Computed values

SnNiCuCo in F-43m; PBE (remark: another spin order may be lower); total magnetic moment 0.52 μB/formula unit
Au2Ti in I4/mmm; PBEsol; total magnetic moment 0.29 μB/formula unit
LiNbN2 in P63/mmc; r²SCAN+rVV10; total magnetic moment 0.00 μB/formula unit
FeRh2Nb in P4/mmm; PBEsol (remark: other calculations of this phase find no net moment); total magnetic moment 3.11 μB/formula unit